First-principles data

[r2SCAN, with independent particles] Y6CdIn5 (space group Immm): imaginary part of the film's refractive index at 248 nm = 1.85, film n at 248 nm = 1.47
[r2SCAN, with independent particles] As₂Pd₂Sr (space group I4/mmm, No. 139): imaginary part of the film's refractive index at 248 nm = 1.44, film n at 248 nm = 2.05